First-principles data

Formula & Space group & Case & Theory & Result \\
\hline
orthorhombic ZrGeSe3S & Cmc21 & at 600 kelvin & r²SCAN+rVV10 & median phonon group velocity (heat-carrying modes, κ$_{max}$ direction) 2.0 km/s; median relaxation time τ of the heat carriers in the direction of maximum thermal conductivity 9.2 ps \\
monoclinic KEuSiS$_4$ & No. 4 & 300 K & r²SCAN & median v$_g$ of heat-carrying phonons along the direction of lowest κ 1.2 km/s; median heat-carrier lifetime in the least thermally conductive direction 14 ps \\
monoclinic Mn$_3$AlTe$_6$ & No. 6 & 300 K & r²SCAN+rVV10 & median v$_g$ of heat-carrying phonons along the direction of lowest κ 1.0 km/s; median heat-carrier lifetime in the least thermally conductive direction 23 ps \\
orthorhombic NaAuO$_2$ (sodium aurate) & No. 63 & 300 K & r²SCAN & median v$_g$ of heat-carrying phonons along the direction of lowest κ 1.2 km/s; median heat-carrier lifetime in the least thermally conductive direction 7.1 ps \\
AuCrSe4 & P2/m & at 300 K & r²SCAN & median v$_g$ of heat-carrying phonons along the direction of lowest κ 1.1 km/s; median heat-carrier lifetime in the least thermally conductive direction 50 ps \\
triclinic AuSiF$_6$ & No. 2 & 300 K & r²SCAN+rVV10 & median v$_g$ of heat-carrying phonons 2.3 km/s \\
orthorhombic BaSn$_2$S$_5$ & No. 56 & 600 K & r²SCAN+rVV10 & median phonon group velocity (heat-carrying modes, κ$_{max}$ direction) 1.6 km/s; median relaxation time τ of the heat carriers in the direction of maximum thermal conductivity 4.3 ps \\
orthorhombic BaGd$_2$Se$_4$ & No. 62 & 300 K & r²SCAN+rVV10 & median phonon group velocity (heat-carrying modes, κ$_{max}$ direction) 1.3 km/s; median relaxation time τ of the heat carriers in the direction of maximum thermal conductivity 9.9 ps \\
tetragonal YbBi$_2$O$_4$I & No. 123 & 600 K & r²SCAN & median v$_g$ of heat-carrying phonons along the direction of lowest κ 1.5 km/s; median heat-carrier lifetime in the least thermally conductive direction 21 ps \\
Zn2(BO3)(OH) & P21 & at 300 K & r²SCAN & median v$_g$ of heat-carrying phonons 2.7 km/s \\
monoclinic ThTe$_3$ (thorium tritelluride) & No. 11 & 600 K & r²SCAN+rVV10 & median v$_g$ of heat-carrying phonons along the direction of lowest κ 0.91 km/s; median heat-carrier lifetime in the least thermally conductive direction 29 ps \\
monoclinic BaMn(AsO$_4$)$_2$ & No. 12 & 600 K & r²SCAN+U & median phonon group velocity (heat-carrying modes, κ$_{max}$ direction) 2.2 km/s; median relaxation time τ of the heat carriers in the direction of maximum thermal conductivity 0.45 ps \\
hexagonal BaGaAsO & No. 186 & 300 K & r²SCAN & median phonon group velocity (heat-carrying modes, κ$_{max}$ direction) 1.4 km/s; median relaxation time τ of the heat carriers in the direction of maximum thermal conductivity 12 ps \\
Li2W2O7 & P-1 & at 300 K & r²SCAN & median phonon group velocity (heat-carrying modes, κ$_{max}$ direction) 1.9 km/s; median relaxation time τ of the heat carriers in the direction of maximum thermal conductivity 19 ps \\
hexagonal BaPdO$_3$ & No. 185 & 600 K & r²SCAN & median v$_g$ of heat-carrying phonons along the direction of lowest κ 1.7 km/s; median heat-carrier lifetime in the least thermally conductive direction 6.7 ps \\
trigonal Rb$_2$Al$_2$Sb$_2$O$_7$ & No. 164 & 600 K & r²SCAN & median phonon group velocity (heat-carrying modes, κ$_{max}$ direction) 2.0 km/s; median relaxation time τ of the heat carriers in the direction of maximum thermal conductivity 3.8 ps \\
orthorhombic RbMgI$_3$ (rubidium magnesium iodide) & No. 62 & 300 K & r²SCAN+rVV10 & median phonon group velocity (heat-carrying modes, κ$_{max}$ direction) 1.1 km/s; median relaxation time τ of the heat carriers in the direction of maximum thermal conductivity 4.2 ps \\
monoclinic CaMoN$_3$ & No. 12 & 300 K & r²SCAN & median phonon group velocity (heat-carrying modes, κ$_{max}$ direction) 2.7 km/s; median relaxation time τ of the heat carriers in the direction of maximum thermal conductivity 5.5 ps \\
monoclinic FeP$_3$O$_{11}$ & No. 15 & 300 K & r²SCAN+U & median phonon group velocity (heat-carrying modes, κ$_{max}$ direction) 2.4 km/s; median relaxation time τ of the heat carriers in the direction of maximum thermal conductivity 11 ps \\
RbEu(SO4)2 & C2/c & at 600 K & r²SCAN & median phonon group velocity (heat-carrying modes, κ$_{max}$ direction) 1.5 km/s; median relaxation time τ of the heat carriers in the direction of maximum thermal conductivity 2.3 ps \\
La3Cu3Bi4 & I-43d & at 300 K & r²SCAN+rVV10 & median v$_g$ of heat-carrying phonons 1.9 km/s \\
rhombohedral yttrium oxychloride & - & 600 K & r²SCAN+rVV10 & median phonon group velocity (heat-carrying modes, κ$_{max}$ direction) 2.7 km/s; median relaxation time τ of the heat carriers in the direction of maximum thermal conductivity 6.3 ps \\
monoclinic SnTeSe & No. 12 & 600 K & r²SCAN+rVV10 & median v$_g$ of heat-carrying phonons along the direction of lowest κ 0.96 km/s; median heat-carrier lifetime in the least thermally conductive direction 20 ps \\
AgVAsO6 & C2/c & at 300 K & r²SCAN & median phonon group velocity (heat-carrying modes, κ$_{max}$ direction) 2.3 km/s; median relaxation time τ of the heat carriers in the direction of maximum thermal conductivity 11 ps \\
tetragonal SmBi$_2$O$_4$Br & No. 123 & 300 K & r²SCAN & median phonon group velocity (heat-carrying modes, κ$_{max}$ direction) 1.9 km/s; median relaxation time τ of the heat carriers in the direction of maximum thermal conductivity 19 ps \\
orthorhombic CsYCdTe$_3$ & No. 63 & 300 K & r²SCAN+rVV10 & median v$_g$ of heat-carrying phonons along the direction of lowest κ 0.73 km/s; median heat-carrier lifetime in the least thermally conductive direction 13 ps \\
monoclinic PtP$_2$S$_6$ & No. 5 & 300 K & r²SCAN+rVV10 & median v$_g$ of heat-carrying phonons along the direction of lowest κ 1.6 km/s; median heat-carrier lifetime in the least thermally conductive direction 56 ps \\
orthorhombic TiOF$_2$ (titanium oxydifluoride) & No. 20 & 600 K & r²SCAN+rVV10 & median v$_g$ of heat-carrying phonons along the direction of lowest κ 2.0 km/s; median heat-carrier lifetime in the least thermally conductive direction 4.5 ps \\
monoclinic Mn$_3$Ga$_2$O$_8$ & No. 12 & 600 K & r²SCAN+U & median phonon group velocity (heat-carrying modes, κ$_{max}$ direction) 3.0 km/s; median relaxation time τ of the heat carriers in the direction of maximum thermal conductivity 5.0 ps \\
orthorhombic BiSeBr (bismuth selenobromide) & No. 62 & 300 K & r²SCAN+rVV10 & median v$_g$ of heat-carrying phonons along the direction of lowest κ 0.82 km/s; median heat-carrier lifetime in the least thermally conductive direction 22 ps \\
alpha-tantalum hemicarbide & - & 600 K & r²SCAN & median phonon group velocity (heat-carrying modes, κ$_{max}$ direction) 1.5 km/s; median relaxation time τ of the heat carriers in the direction of maximum thermal conductivity 45 ps \\
orthorhombic GdCuO$_3$ & No. 62 & 300 K & r²SCAN & median v$_g$ of heat-carrying phonons along the direction of lowest κ 1.9 km/s; median heat-carrier lifetime in the least thermally conductive direction 21 ps \\